Calculated properties

orthorhombic ordered Sn0.4Si0.6 in #74
functional: DFT-r2SCAN
formation energy: 0.16 eV per atom

rhombohedral ScTlPo2 in #166
functional: r²SCAN+rVV10
interband transition threshold: 1.31 eV
solar energy absorption of an opaque layer: 59 %
T_vis of a 10 nm film: 29 %
energy width ΔE of the hyperbolic window: 0.00 eV
mean imaginary part of the interband dielectric function from 800 to 2500 nm: 0.92

monoclinic Sc2Mg3Al3 in #6
functional: DFT-r2SCAN
λ at the reflectance dip: 420 nm
reflectance at the local minimum of the reflection spectrum: 52 %

monoclinic YBeSiN3 in #9
functional: DFT-r2SCAN
D_calc: 4.08 g/cm³
energy relative to competing phases: 85 meV/atom
cohesive energy per atom: 5.99 eV per atom

orthorhombic YPdAl
functional: DFT-r2SCAN
phonon energy ħω below which 50% of the resistivity ρ(77 K) arises: 12 meV

monoclinic LaVO4(011) with a hexagonal NbN(10-10) overlayer
functional: r²SCAN+rVV10
minimum distance across the interface d_min: 2.18 Å
interface dipole barrier: 0.466 eV

Y2FeO5 in Pnma
functional: DFT-HSE06
maximum absolute local magnetic moment on Fe (atomic-sphere integration): 3.23 μ_B
maximum absolute local magnetic moment on O (atomic-sphere integration): 0.24 μ_B

pyrite-type SiP2(110) slab in #205, P termination above Si2P2
functional: DFT-r2SCAN
γ_surf: 1.12 J m-2